Task: estimate the r2SCAN result for tetragonal IrCoSc₂ (space group P4/mmm).
Answer: reflectance (450 nm) 45 %, reflectance (550 nm) 42 %, reflectance (633 nm) 47 % and reflectance (650 nm) 47 %

Q: What does r2SCAN give for orthorhombic IrY₃O (space group Cmcm)?
A: The reflectance (450 nm) is 36 %, the reflectance (550 nm) is 44 %, the reflectance (633 nm) is 44 % and the reflectance (650 nm) is 44 %.

Q: What does r2SCAN give for MoMnIr2 (space group P4/mmm)?
A: The reflectance (450 nm) is 65 %, the reflectance (550 nm) is 64 %, the reflectance (633 nm) is 64 % and the reflectance (650 nm) is 64 %.

Q: What does r2SCAN give for cubic SnNi₆La₁₂ (space group Im3̄)?
A: The reflectance (450 nm) is 52 %, the reflectance (550 nm) is 55 %, the reflectance (633 nm) is 56 % and the reflectance (650 nm) is 56 %.

Task: estimate the r2SCAN result for tetragonal Ru₅TiZr₄ (space group P4/mmm).
Answer: reflectance (450 nm) 52 %, reflectance (550 nm) 53 %, reflectance (633 nm) 54 % and reflectance (650 nm) 54 %

Q: What does r2SCAN give for tetragonal Ir₄CoSc₅ (space group P4/mmm)?
A: The reflectance (450 nm) is 37 %, the reflectance (550 nm) is 49 %, the reflectance (633 nm) is 61 % and the reflectance (650 nm) is 63 %.

Q: What does r2SCAN give for orthorhombic In₄AuSr (space group Cmcm)?
A: The reflectance (450 nm) is 67 %, the reflectance (550 nm) is 68 %, the reflectance (633 nm) is 71 % and the reflectance (650 nm) is 72 %.

Task: estimate the r2SCAN result for Ti4GaC2Sb (space group P-6m2).
Answer: reflectance (450 nm) 39 %, reflectance (550 nm) 49 %, reflectance (633 nm) 56 % and reflectance (650 nm) 56 %

Task: estimate the r2SCAN+rVV10 result for Pb2Bi2Te5 (space group P-3m1).
Answer: reflectance (450 nm) 67 %, reflectance (550 nm) 59 %, reflectance (633 nm) 58 % and reflectance (650 nm) 57 %

Task: estimate the r2SCAN result for orthorhombic Ga₄Au₄Mg₃ (space group Immm).
Answer: reflectance (450 nm) 64 %, reflectance (550 nm) 66 %, reflectance (633 nm) 70 % and reflectance (650 nm) 71 %

Q: What does r2SCAN give for orthorhombic Ga₂Ca₃Ge₃ (space group Cmcm)?
A: The reflectance (450 nm) is 47 %, the reflectance (550 nm) is 46 %, the reflectance (633 nm) is 43 % and the reflectance (650 nm) is 43 %.

Task: estimate the r2SCAN result for Ca2Cu3Ga5 (space group Ibam).
Answer: reflectance (450 nm) 52 %, reflectance (550 nm) 69 %, reflectance (633 nm) 66 % and reflectance (650 nm) 65 %

Task: estimate the r2SCAN result for tetragonal Al₈Au₄BaGe (space group P4mm).
Answer: reflectance (450 nm) 50 %, reflectance (550 nm) 38 %, reflectance (633 nm) 39 % and reflectance (650 nm) 40 %

Task: estimate the r2SCAN result for monoclinic Ga₅Zn₂Mg₄ (space group P2/m).
Answer: reflectance (450 nm) 80 %, reflectance (550 nm) 86 %, reflectance (633 nm) 86 % and reflectance (650 nm) 86 %

Task: estimate the r2SCAN result for orthorhombic Sn₂Al₂PdIrY₃ (space group Amm2).
Answer: reflectance (450 nm) 44 %, reflectance (550 nm) 48 %, reflectance (633 nm) 46 % and reflectance (650 nm) 46 %

Task: estimate the r2SCAN result for rhombohedral PtIr₃B₃ (space group R3̄).
Answer: reflectance (450 nm) 47 %, reflectance (550 nm) 54 %, reflectance (633 nm) 57 % and reflectance (650 nm) 58 %

Q: What does r2SCAN give for tetragonal W₅P₄ (space group I4/m)?
A: The reflectance (450 nm) is 48 %, the reflectance (550 nm) is 50 %, the reflectance (633 nm) is 52 % and the reflectance (650 nm) is 51 %.

Q: What does r2SCAN give for rhombohedral Ag₇Mg₂Sr₃ (space group R3̄m)?
A: The reflectance (450 nm) is 75 %, the reflectance (550 nm) is 79 %, the reflectance (633 nm) is 82 % and the reflectance (650 nm) is 82 %.

Q: What does r2SCAN+rVV10 give for cubic Rh₄InTe₈ (space group F4̄3m)?
A: The reflectance (450 nm) is 43 %, the reflectance (550 nm) is 45 %, the reflectance (633 nm) is 42 % and the reflectance (650 nm) is 41 %.

Q: What does r2SCAN give for Pt2CuZn5 (space group I4/mmm)?
A: The reflectance (450 nm) is 47 %, the reflectance (550 nm) is 79 %, the reflectance (633 nm) is 82 % and the reflectance (650 nm) is 82 %.

Task: estimate the r2SCAN result for orthorhombic Ga₉Zn₂Y₃ (space group Immm).
Answer: reflectance (450 nm) 61 %, reflectance (550 nm) 63 %, reflectance (633 nm) 63 % and reflectance (650 nm) 63 %

Q: What does r2SCAN give for orthorhombic AlDyGe (space group Cmcm)?
A: The reflectance (450 nm) is 53 %, the reflectance (550 nm) is 51 %, the reflectance (633 nm) is 54 % and the reflectance (650 nm) is 54 %.

Q: What does r2SCAN+rVV10 give for monoclinic HfRb₂CsBr₈ (space group P2/m)?
A: The reflectance (450 nm) is 9 %, the reflectance (550 nm) is 7 %, the reflectance (633 nm) is 8 % and the reflectance (650 nm) is 9 %.

Task: estimate the r2SCAN result for hexagonal Pt₁₃La₃B₂ (space group P6/mmm).
Answer: reflectance (450 nm) 56 %, reflectance (550 nm) 60 %, reflectance (633 nm) 61 % and reflectance (650 nm) 62 %

Task: estimate the r2SCAN+rVV10 result for Ba2Rh3AgBi4 (space group P-4m2).
Answer: reflectance (450 nm) 30 %, reflectance (550 nm) 42 %, reflectance (633 nm) 49 % and reflectance (650 nm) 51 %

Q: What does r2SCAN+rVV10 give for orthorhombic BiLa₄TeS₂ (space group Imma)?
A: The reflectance (450 nm) is 29 %, the reflectance (550 nm) is 26 %, the reflectance (633 nm) is 24 % and the reflectance (650 nm) is 23 %.

Q: What does r2SCAN give for tetragonal Hf₄GeSi (space group I422)?
A: The reflectance (450 nm) is 44 %, the reflectance (550 nm) is 46 %, the reflectance (633 nm) is 47 % and the reflectance (650 nm) is 48 %.

Q: What does r2SCAN give for tetragonal Al₃Y₅C₄ (space group P4/mbm)?
A: The reflectance (450 nm) is 38 %, the reflectance (550 nm) is 41 %, the reflectance (633 nm) is 42 % and the reflectance (650 nm) is 41 %.

Task: estimate the r2SCAN result for Y2Pt5Cu5 (space group Pmmm).
Answer: reflectance (450 nm) 53 %, reflectance (550 nm) 60 %, reflectance (633 nm) 63 % and reflectance (650 nm) 64 %

Task: estimate the r2SCAN result for hexagonal AuYGe (space group P6̄2m).
Answer: reflectance (450 nm) 54 %, reflectance (550 nm) 48 %, reflectance (633 nm) 50 % and reflectance (650 nm) 50 %

Task: estimate the r2SCAN result for cubic AlMnCrW (space group F4̄3m).
Answer: reflectance (450 nm) 60 %, reflectance (550 nm) 56 %, reflectance (633 nm) 53 % and reflectance (650 nm) 54 %

Q: What does r2SCAN give for tetragonal Pd₄CaBa₂Ge₃ (space group P4̄m2)?
A: The reflectance (450 nm) is 40 %, the reflectance (550 nm) is 38 %, the reflectance (633 nm) is 54 % and the reflectance (650 nm) is 56 %.